optB86b-vdW run on KPd2Se3 (P-3m1) finished: magnetic moment per formula unit = 0.00 μB
r2SCAN run on MnFe6Sn (Cmmm) finished: total spin moment = 19.87 μB/formula unit
r2SCAN run on CaCo2Ga3 (Cmcm) finished: magnetic moment = 0.00 μB/formula unit
PBEsol+SOC run on elpasolite Cs2KCrF6 finished: net magnetic moment = 3.00 μB/formula unit
r²SCAN+rVV10 run on Sc2In3PuTe6 (C2/m) finished: total magnetic moment per formula unit = 0.00 μB
r2SCAN run on BeP2O6 (P6222) finished: magnetic moment = 0.00 μB per formula unit
r²SCAN+rVV10 run on beta-TeO2 (Pbca) finished: total spin moment per formula unit = 0.00 μB
r2SCAN run on SrAsH (Cmcm) finished: net magnetic moment = 0.00 μB per formula unit
r²SCAN+rVV10 run on Hg2SeS (R3m) finished: total magnetic moment = 0.00 μB per formula unit
rVV10 run on Fe2Ge3 (P-4c2) finished: net moment = 0.00 μB/formula unit
LDA run on Zr2Ni2InSb (P-4m2) finished: net magnetisation per formula unit = 0.00 μB
r2SCAN run on SrSn3Nb8O24 (C2) finished: magnetic moment per formula unit = 0.00 μB
r2SCAN run on Ca5Ga6O14 (Cmc21) finished: total magnetic moment = 0.00 μB/formula unit
r2SCAN run on Ca2MnIr3 (R-3m) finished: net moment = 0.00 μB/formula unit
r2SCAN run on KNi4S4 (I4/m) (remark: the magnetic order is undecided) finished: total magnetic moment = 0.94 μB per formula unit
HISS run on MnCo4Ge6 (I-42m) finished: magnetic moment = 5.54 μB per formula unit